Computed values

With hybrid DFT (HSE06), we obtain for ScBO3 (#15) a total spin moment of 0.00 μB/formula unit. With hybrid DFT (HSE06), we obtain for Ba2LaCoO6 (Fm-3m) (remark: another spin order may be lower) a magnetic moment of 2.0 μB/formula unit. With DFT (r2SCAN), we obtain for B2AsP (#122) a magnetic moment of 0.00 μB per formula unit. Calculations on Mn2Pd3Ag4Au2 (C2/m) with WC (remark: another spin order may be lower) yield a magnetic moment of 8.63 μB/formula unit.